Calculations on rhombohedral beryllium zinc selenide BeZnSe2 (R3m, #160) (under biaxial strain of +1.5% in the (0001) plane) with PET-MAD-S 1.6 (machine-learned potential) yield an E(ε) − E(0) of 3.972 meV/atom and a direction-averaged in-plane stress σ_ip (positive for tension) of 2.078 GPa.

With PET-OMAD-S (machine-learned potential), we obtain for alpha-NbPd3 (+2.4% [001]/[110] shear strain) an E(ε) − E(0) of 3.099 meV/atom and a τ_shear of 2.761 GPa.

With PET-MAD-S 1.6 (machine-learned potential), we obtain for trigonal tin silicide SnSi3 (P3m1, #156) (under biaxial strain of -2% in the (0001) plane) an E(ε) − E(0) of 9.793 meV/atom and a direction-averaged in-plane stress σ_ip (positive for tension) of -3.411 GPa.

With GFN1-xTB (tight binding), we obtain for zinc-blende aluminium arsenide (F-43m, #216) (+1% biaxial strain in (001), no Poisson relaxation) an E(ε) − E(0) of 1.917 meV/atom and a direction-averaged in-plane stress σ_ip (positive for tension) of 1.377 GPa.

With GFN1-xTB (tight binding), we obtain for altaite (lead monotelluride) (under biaxial strain of +1.5% in the (001) plane) an E(ε) − E(0) of 12.44 meV/atom and a direction-averaged in-plane stress σ_ip (positive for tension) of 4.208 GPa.

With PET-MAD-S 1.6+D3(BJ) (machine-learned potential), we obtain for trigonal magnesium zinc selenide MgZnSe2 (P3m1, #156) (+2% biaxial strain in (0001), no Poisson relaxation) an E(ε) − E(0) of 7.301 meV/atom and a direction-averaged in-plane stress σ_ip (positive for tension) of 2.322 GPa.

Calculations on wurtzite zinc monoxide (P63mc, #186) (+1.5% uniaxial strain parallel to [0001]) with MACE-MPA-0 (machine-learned potential) yield an E(ε) − E(0) of 1.267 meV/atom and a longitudinal stress in uniaxial tension (+) or compression (−) of 2.211 GPa.

With Tersoff (force field), we obtain for wurtzite carborundum (+4.5% biaxial strain in (10-10), no Poisson relaxation) an E(ε) − E(0) of 68.67 meV/atom and a direction-averaged in-plane stress σ_ip (positive for tension) of 21.46 GPa.